Computed values

Compound	Symmetry	Theory	Result
Au4PbP10	R3m	r2SCAN	E_hull 0.0 meV/atom; atomization energy per atom 3.50 eV atom⁻¹; crystallographic density D_x 7.01 g/cm³; heat of formation with spin-orbit effects included -0.143 eV atom⁻¹
Rb2MnSiTe4	I-42m	r²SCAN+rVV10	occupation n_4p per Rb atom 6.0; normalized first moment of the occupied Rb 4p projected density of states about the VBM -11.17 eV; occupation n_3d per Mn atom 5.4; normalized first moment of the occupied Mn 3d projected density of states about the VBM -2.85 eV; occupation n_3p per Si atom 2.5; occupation n_5s per Te atom 1.8